Computed values

When Pt<sub>32</sub>B (P-43m) (spin polarization neglected) is calculated with r²SCAN, the density is 20.70 g/cm³, the cohesive energy is 5.68 eV/atom and the states at Fermi level is 1.62 per eV per atom.
When Cs<sub>2</sub>NaInAs<sub>2</sub> (Ibam) is calculated with r2SCAN+rVV10, the density is 4.68 g/cm³, the energy above competing phases is -72 meV/atom and the cohesive energy is 2.60 eV/atom.
When C12H8N4S4Zn (C2/c) is calculated with r2SCAN+rVV10, the density is 1.69 g/cm³.
We ran r²SCAN on Sr<sub>2</sub>Ni<sub>2</sub>Cu<sub>2</sub>SiGe (P3m1) ((2+2) SL) and found that its density is 5.601 g/cm³, its mean distance to the nearest neighbour is 2.541 Å, its lattice constant a is 4.106 Å, its lattice constant c is 21.13 Å, its mean distance from Si to its 6 nearest neighbours is 2.399 Å and its mean distance from Ge to its 6 nearest neighbours is 2.406 Å.
We ran HSE06+D3 on Mn<sub>5</sub>S<sub>8</sub> (F-43m) and found that its density is 3.63 g/cm³ and its energy above competing phases is 295 meV/atom.
We ran r²SCAN on AuAl (Pm-3m) and found that its density is 11.55 g/cm³, its mean distance to the nearest neighbour is 2.755 Å, its lattice constant a is 3.181 Å and its mean distance from the Au site to its 8 nearest neighbours is 2.755 Å. Experiment gives AuAl (distorted MnP (B31) type, P21/m) a density of 11 g/cm³ (X-ray density, Guinier X-ray diffraction).
We ran r2SCAN+rVV10 on amorphous As34Ge15Se51 (remark: a learned potential made the glass) and found that its density is 4.39 g/cm³.
When CoPt<sub>2</sub>IrTe<sub>6</sub> (P-31m) is calculated with r2SCAN+rVV10, the density is 9.94 g/cm³, the energy above competing phases is 200 meV/atom, the cohesive energy is 4.16 eV/atom and the states at Fermi level is 0.56 per eV per atom.
When W<sub>3</sub>MoMn<sub>8</sub> (P3m1) is calculated with r²SCAN, the density is 11.6 g/cm³.
When Sr<sub>2</sub>AsPS<sub>6</sub> (R3) is calculated with rVV10, the density is 3.047 g/cm³, the mean distance to the nearest neighbour is 2.303 Å, the lattice constant a is 6.766 Å, the lattice constant c is 19.52 Å and the mean distance from the Sr site to its 6 nearest neighbours is 3.104 Å.
When Ba<sub>3</sub>Cr<sub>2</sub>MnRu<sub>3</sub>H<sub>18</sub> (Cc) is calculated with r²SCAN, the density is 4.79 g/cm³, the energy above competing phases is 22 meV/atom and the cohesive energy is 3.20 eV/atom.
When Rb(O<sub>2</sub>)<sub>4</sub> (C2/m) is calculated with r2SCAN+rVV10, the density is 2.62 g/cm³.
When ZnMnFe<sub>4</sub>O<sub>8</sub> (F-43m) is calculated with r2SCAN+U, the density is 5.12 g/cm³ and the energy above competing phases is 0 meV/atom. Experimentally, Mn0.5Zn0.5Fe2O4 (alloy, spinel, Fd-3m) has a density of 5240.5 kg/m³ (powder, nanostructure, X-ray density, nanocrystalline, nominal composition, secondary Fe2O3 phase present, X-ray diffraction).
When Li6TlIn3 (P21/m) is calculated with r²SCAN, the density is 5.17 g/cm³, the energy above competing phases is 30 meV/atom, the cohesive energy is 2.19 eV/atom and the states at Fermi level is 0.26 per eV per atom.
When ReCoB (Pnma) is calculated with r²SCAN, the density is 14.50 g/cm³, the cohesive energy is 6.30 eV/atom and the states at Fermi level is 0.62 per eV per atom.
When Zr<sub>2</sub>TaVNb<sub>12</sub> (Imm2) is calculated with r²SCAN, the density is 8.682 g/cm³, the mean distance to the nearest neighbour is 2.816 Å, the lattice constant a is 6.691 Å, the lattice constant b is 9.201 Å, the lattice constant c is 9.501 Å and the mean distance from Ta to its 14 nearest neighbours is 3.076 Å.
When Ti<sub>6</sub>Ni<sub>16</sub>Ge<sub>7</sub> (Fm-3m) is calculated with r²SCAN, the density is 8.01 g/cm³, the energy above competing phases is 30 meV/atom, the cohesive energy is 4.97 eV/atom and the states at Fermi level is 0.59 per eV per atom.
We ran r²SCAN on U<sub>6</sub>Ni (I4/mcm) and found that its density is 18.4 g/cm³. Experimentally, U6Ni (I4/mcm) has a density of 17.6 g/cm³.
When Zn<sub>3</sub>MnVN<sub>4</sub> (P1) is calculated with r²SCAN, the density is 5.37 g/cm³, the energy above competing phases is 128 meV/atom, the cohesive energy is 3.90 eV/atom and the states at Fermi level is 0.28 per eV per atom.
When NbBe<sub>2</sub>C<sub>2</sub> (P6<sub>3</sub>/mmc) is calculated with r²SCAN, the density is 5.22 g/cm³, the energy above competing phases is 69 meV/atom, the cohesive energy is 6.21 eV/atom and the states at Fermi level is 0.41 per eV per atom.
We ran r2SCAN+rVV10 on TlGeTe<sub>2</sub> (P2<sub>1</sub>/c) and found that its density is 6.26 g/cm³, its energy above competing phases is 24 meV/atom and its cohesive energy is 3.03 eV/atom.
We ran r²SCAN on amorphous W<sub>50</sub>B<sub>40</sub>Ir<sub>10</sub> (remark: a learned potential made the glass) and found that its density is 15.9 g/cm³.
We ran r²SCAN on VAsO<sub>5</sub> (P1) and found that its density is 3.24 g/cm³ and its cohesive energy is 4.78 eV/atom.
We ran r²SCAN on K<sub>2</sub>BrCl (P4/nmm) ((2+2) SL) and found that its density is 2.385 g/cm³, its mean distance to the nearest neighbour is 3.162 Å, its lattice constant a is 4.573 Å, its lattice constant c is 12.89 Å, its mean distance from Br to its 6 nearest neighbours is 3.256 Å and its mean distance from Cl to its 6 nearest neighbours is 3.205 Å.
When NiBe2 (Fd-3m) is calculated with GGA-PBEsol, the density is 5.15 g/cm³, the energy above competing phases is 51 meV/atom and the states at Fermi level is 0.62 per eV per atom.
We ran r²SCAN on BaMgAg<sub>2</sub>Al<sub>2</sub> (P-3m1) and found that its density is 4.957 g/cm³, its mean distance to the nearest neighbour is 2.860 Å, its lattice constant a is 4.562 Å, its lattice constant c is 8.014 Å and its mean distance from the Ag site to its 7 nearest neighbours is 2.793 Å.
When Hf<sub>2</sub>VSi<sub>2</sub>Ge (Cmmm) is calculated with r²SCAN, the density is 9.152 g/cm³, the mean distance to the nearest neighbour is 2.597 Å, the lattice constant a is 3.758 Å, the lattice constant b is 4.647 Å, the lattice constant c is 11.15 Å and the mean distance from the Hf site to its 12 nearest neighbours is 2.922 Å.
We ran r²SCAN on RbTl<sub>3</sub>Ta<sub>2</sub>S<sub>2</sub>Br<sub>10</sub> (Pmm2) and found that its density is 5.654 g/cm³, its mean distance to the nearest neighbour is 2.742 Å, its lattice constant a is 7.263 Å, its lattice constant b is 7.270 Å, its lattice constant c is 10.70 Å and its mean distance from Tl to its 12 nearest neighbours is 3.681 Å.
When MgZn<sub>2</sub>As<sub>2</sub> (P-3m1) is calculated with r2SCAN+rVV10, the density is 5.39 g/cm³, the energy above competing phases is -29 meV/atom and the cohesive energy is 2.69 eV/atom.
We ran r²SCAN on Zr<sub>3</sub>PtC (Cmcm) and found that its density is 9.02 g/cm³, its energy above competing phases is -16 meV/atom, its cohesive energy is 7.02 eV/atom and its states at Fermi level is 0.52 per eV per atom.
We ran r2SCAN+rVV10 on In<sub>2</sub>W<sub>2</sub>N<sub>3</sub> (P-6m2) and found that its density is 11.25 g/cm³, its energy above competing phases is 18 meV/atom, its cohesive energy is 5.64 eV/atom and its states at Fermi level is 0.16 per eV per atom.
We ran r²SCAN on Cu<sub>7</sub>Cd (Fm-3m) and found that its density is 9.195 g/cm³, its mean distance to the nearest neighbour is 2.610 Å, its lattice constant a is 7.383 Å and its mean distance from the Cd site to its 12 nearest neighbours is 2.610 Å.